First-principles data

Q: What does DFT (r2SCAN) give for Y8InSe4 (space group I4/m)?
A: The λ × mean-squared phonon energy from r2SCAN (SOC correction included, if any) is 56 meV² and the Allen-Dynes logarithmic average frequency ωln (r2SCAN, any SOC correction included) is 10.6 meV.

Task: estimate the Eliashberg theory (on r²SCAN's linear response, with PBEsol's spin-orbit correction) result for RbSn3Zn (space group Cmcm).
Answer: λ × mean-squared phonon energy from r2SCAN (SOC correction included, if any) 55 meV² and Allen-Dynes logarithmic average frequency ωln (r2SCAN, any SOC correction included) 8.8 meV

Task: estimate the DFT (r2SCAN) result for ZrRu3B (space group Pm-3m).
Answer: λ × mean-squared phonon energy from r2SCAN (SOC correction included, if any) 193 meV², Allen-Dynes logarithmic average frequency ωln (r2SCAN, any SOC correction included) 22.2 meV and defect-free depairing current density jdp 0.00 MA/cm²

Task: estimate the DFT (r2SCAN) result for InRh3 (space group P63/mmc).
Answer: λ × mean-squared phonon energy from r2SCAN (SOC correction included, if any) 88 meV² and Allen-Dynes logarithmic average frequency ωln (r2SCAN, any SOC correction included) 16.3 meV